Simulation summary

We ran r2SCAN on monoclinic Al2GaInO6 (No. 15) and found that its E_f is -2.54 eV per atom.